Calculated properties

| crystal | symmetry | method | result |
|---|---|---|---|
| Ta2MoN3 | R32 | GGA-PBEsol | cell volume V (hexagonal axes) 187.0 Å³; number of formula units Z 3 |
| rock-salt VC | Fm-3m | LDA | cell volume V 68.34 Å³; number of atoms in the cell 8 |
| KTh2S4 | P2_1/m | r²SCAN | cell volume V 455.8 Å³; number of atoms in the cell 14 |
| AsPS3 | C2/m | PBE+D3(BJ) | cell volume V (20 atoms) 389.0 Å³; volume per atom 19.45 Å³ |
| ordered Hf0.5Ti0.5N | P4/mmm | GGA-PBEsol | cell volume V 41.84 Å³; number of atoms in the cell 4 |
| W2SSe3 | P2_1/m | r²SCAN+rVV10 | cell volume V 240.8 Å³; number of formula units Z 2 |
| BaZrSe3 | Pnma | r²SCANh | cell volume V (20 atoms) 557.0 Å³ |
| Sn2SSeTe2 | Pm | r²SCAN+D3(BJ) | cell volume V 171.0 Å³; number of formula units Z 1 |
| PbBiGaTe4 | I-4m2 | r²SCAN | cell volume V (14 atoms) 484.0 Å³; volume per atom 34.57 Å³ |
| ZrMoSiGe | Pmm2 | r²SCAN | cell volume V (8 atoms) 137.6 Å³ |
| NbVS2 | P-3m1 | GGA-PBE | cell volume V 58.52 Å³; number of atoms in the cell 4 |
| PbCuTiO4 | I4mm | GGA-PBE | cell volume V 181.9 Å³; number of atoms in the cell 14 |
| LiYPo2 | R-3m | GGA-PBEsol | cell volume V (hexagonal axes) 355.2 Å³; number of formula units Z 3 |
| GaP | - | PBE+D3(BJ) | cell volume V 161.4 Å³; number of atoms in the cell 8 |
| Y4NiPd2PtAs4 | Pm | r²SCAN | cell volume V 235.6 Å³; number of atoms in the cell 12 |
| Mg8S6SeTe | Cm | SevenNet-l3i5+D3(BJ) (machine-learned potential) | cell volume V 762.6 Å³; number of atoms in the cell 32 |